First-principles data

r²SCAN predicts that Sr5CaAg6 (space group Immm) has a resistivity × MFP, worst axis of 13.2 ×10⁻¹⁶ Ω m².

r²SCAN gives Mn2Pd4AlSn (space group R-3m) a resistivity × MFP, worst axis of 13.8 ×10⁻¹⁶ Ω m² and a current spin polarisation P of 45 %.

r2SCAN+rVV10 gives Y8GaGe3Te4 (space group R-3m) a resistivity × MFP, worst axis of 71.4 ×10⁻¹⁶ Ω m² and a current spin polarisation P of -4 %.

r²SCAN gives Y4AuSe2S (space group P2/m) a resistivity × MFP, worst axis of 30.9 ×10⁻¹⁶ Ω m².

r2SCAN+U gives CuRu2O6 (space group P42/mnm) a resistivity × MFP, worst axis of 104 ×10⁻¹⁶ Ω m² and a current spin polarisation P of 14 %.

r²SCAN predicts that VCoB (space group Pmma) has a resistivity × MFP, worst axis of 43.8 ×10⁻¹⁶ Ω m² and a current spin polarisation P of 11 %.

r²SCAN predicts that Sc4SiTe (space group C2/c) has a resistivity × MFP, worst axis of 79.9 ×10⁻¹⁶ Ω m².

r²SCAN gives PdSnSe (space group Pca2_1) a resistivity × MFP, worst axis of 451 ×10⁻¹⁶ Ω m².

r²SCAN predicts that InGa8 (space group I4/mmm) has a resistivity × MFP, worst axis of 7.47 ×10⁻¹⁶ Ω m².

r²SCAN predicts that BaSrCa2In4 (space group R-3m) has a resistivity × MFP, worst axis of 20.1 ×10⁻¹⁶ Ω m².

r²SCAN gives LiPt (space group P-6m2) a resistivity × MFP, worst axis of 33.3 ×10⁻¹⁶ Ω m².

r²SCAN predicts that Ca2Mg3Pt2In (space group Cm) has a resistivity × MFP, worst axis of 29.7 ×10⁻¹⁶ Ω m².

r²SCAN predicts that Ti6AlSn (space group P-6m2) has a resistivity × MFP, worst axis of 30.2 ×10⁻¹⁶ Ω m².

r²SCAN gives SrRh2GaSi (space group P4/nmm) a resistivity × MFP, worst axis of 24.5 ×10⁻¹⁶ Ω m².

r²SCAN gives Ti5CSb3 (space group P6_3/mcm) a resistivity × MFP, worst axis of 27.5 ×10⁻¹⁶ Ω m².

r²SCAN predicts that La8Ge5P (space group I-4) has a resistivity × MFP, worst axis of 64.6 ×10⁻¹⁶ Ω m².

r²SCAN gives CoGaGe (space group Pnma) a resistivity × MFP, worst axis of 21.8 ×10⁻¹⁶ Ω m².

r²SCAN predicts that MgAg2Ga (space group P4/mmm) has a resistivity × MFP, worst axis of 13.7 ×10⁻¹⁶ Ω m².

r²SCAN gives Sc2PtAs (space group Amm2) a resistivity × MFP, worst axis of 34.3 ×10⁻¹⁶ Ω m².

r²SCAN predicts that BaCa2Zn6 (space group P6/mmm) has a resistivity × MFP, worst axis of 15.1 ×10⁻¹⁶ Ω m².

r²SCAN predicts that Pd3Pt4Zn2 (space group C2/m) has a resistivity × MFP, worst axis of 16.9 ×10⁻¹⁶ Ω m².

r²SCAN predicts that Ti5Al2 (space group C2/m) has a resistivity × MFP, worst axis of 44.4 ×10⁻¹⁶ Ω m².

r²SCAN predicts that BaRu2BP (space group I4mm) has a resistivity × MFP, worst axis of 59.0 ×10⁻¹⁶ Ω m².

r²SCAN predicts that WRh2Cu (space group Pmmn) has a resistivity × MFP, worst axis of 24.6 ×10⁻¹⁶ Ω m².